First-principles data

Pr$_{2}$Cd$_{3}$Sb$_{4}$ (Pc, monoclinic)
functional: r2SCAN+rVV10
volume of the unit cell (18 atoms): 551.7 Å³

BaAs2InS4 (I222)
functional: HISS
unit-cell volume (16 atoms): 386.5 Å³

LuV4Cu3O12 (Im-3)
functional: GGA-PBEsol
remark: doubtful
unit cell volume (40 atoms): 377.8 Å³

SrZn$_{5}$ (F$\bar{4}$3m, cubic)
functional: PET-OMAD-S (machine-learned potential)
unit-cell volume (Z = 4): 433.3 Å³
volume per atom: 18.05 Å³

Fe$_{3}$Co$_{2}$ (I4/mmm, tetragonal)
functional: r²SCAN
unit cell volume: 115.1 Å³
number of atoms in the cell: 10

SrYCuSTe$_{2}$ (Cmcm, orthorhombic)
functional: r²SCAN
volume of the unit cell: 638.4 Å³
number of formula units Z: 4

Ge$_{2}$NiF$_{6}$ (P$\bar{3}$, trigonal)
functional: r2SCAN+rVV10
unit cell volume: 121.3 Å³
number of formula units Z: 1
volume per atom: 13.47 Å³

Ru3Ni3Ge2Si2 (Cm)
functional: r2SCAN+rVV10
unit cell volume: 271.9 Å³
number of atoms in the cell: 20

CuAl2Se4 (I-42m)
functional: LDA
conventional cell volume: 313.7 Å³
number of formula units Z: 2

HoNi2B2 (C2/c)
functional: r²SCAN
cell volume V: 236.8 Å³
number of formula units Z: 4

Nb3V2Tl (Cmmm)
functional: r²SCAN
unit cell volume: 206.9 Å³
number of atoms in the cell: 12
volume per atom: 17.24 Å³

Zr$_{3}$TiO$_{8}$ (P4/mmm, tetragonal)
functional: SevenNet-l3i5 (machine-learned potential)
unit cell volume: 130.9 Å³
number of formula units Z: 1

Hf$_{2}$Ta$_{3}$C$_{5}$ (Immm, orthorhombic)
functional: PET-MAD-S 1.6 (machine-learned potential)
volume of the conventional unit cell (20 atoms): 231.9 Å³

Ba$_{2}$PbHfO$_{6}$ (Fm$\bar{3}$m, cubic)
functional: r²SCAN
cell volume V: 604.8 Å³
number of formula units Z: 4

Hg$_{3}$Se$_{2}$Te (P6$_{3}$mc, hexagonal)
functional: GGA-PBEsol
volume of the unit cell (Z = 2): 370.6 Å³

BiIn$_{3}$Se$_{2}$Te$_{4}$ (R3m, rhombohedral)
functional: rev-vdW-DF2
unit-cell volume (hexagonal axes, Z = 3): 897.2 Å³

Pb$_{2}$P$_{3}$O$_{10}$ (Cm, monoclinic)
functional: r²SCAN
unit cell volume (30 atoms): 399.3 Å³

CaOF (C2/m)
functional: AM05
cell volume (Z = 4): 156.6 Å³

Sr2HfNbO6 (P4/mmm)
functional: WC
cell volume: 134.7 Å³
number of atoms in the cell: 10
volume per atom: 13.47 Å³

Cd$_{31}$CmAsTe$_{23}$S$_{8}$ (Cm, monoclinic)
functional: r2SCAN+rVV10
volume of the unit cell (128 atoms): 4083 Å³

HfZr$_{2}$N$_{3}$ (P$\bar{3}$m1, trigonal)
functional: r²SCAN
unit-cell volume (Z = 1): 71.40 Å³

SrPdSn$_{3}$ (I4mm, tetragonal)
functional: r2SCAN+rVV10
volume of the conventional unit cell: 259.3 Å³
number of formula units Z: 2
volume per atom: 25.93 Å³

Ca$_{2}$Ir$_{3}$Al (R$\bar{3}$m, rhombohedral)
functional: r²SCAN
conventional cell volume (hexagonal axes, 18 atoms): 319.7 Å³

ordered InSb$_{0.5}$As$_{0.5}$ (I$\bar{4}$2d, tetragonal)
functional: LDA
cell volume V: 480.6 Å³
number of atoms in the cell: 16

Nb$_{2}$Fe$_{3}$Ge (R$\bar{3}$m, rhombohedral)
functional: r²SCAN
unit cell volume (hexagonal axes): 250.4 Å³
number of atoms in the cell: 18

Ba$_{3}$Ti$_{2}$PbO$_{9}$ (Amm2, orthorhombic)
functional: CHGNet 0.3.0 (machine-learned potential)
conventional cell volume (30 atoms): 430.1 Å³

Li$_{3}$AlGa$_{2}$O$_{6}$ (C2/m, monoclinic)
functional: MACE-MPA-0 (machine-learned potential)
cell volume (Z = 2): 212.0 Å³

MgTiO2 (R3m)
functional: HSE
conventional cell volume (hexagonal axes): 111.7 Å³
number of atoms in the cell: 12
volume per atom: 9.310 Å³

ZnGaAl (Cmcm, orthorhombic)
functional: r²SCAN
unit cell volume (12 atoms): 200.5 Å³
volume per atom: 16.71 Å³

HfTe (P4/nmm)
functional: rVV10
cell volume V (4 atoms): 103.3 Å³
volume per atom: 25.83 Å³

Ca3SeTe2 (P-6m2)
functional: GGA-PBEsol
unit cell volume: 176.6 Å³
number of formula units Z: 1

tetragonal SrTiO$_{3}$
functional: r²SCAN
unit-cell volume: 238.4 Å³
number of formula units Z: 4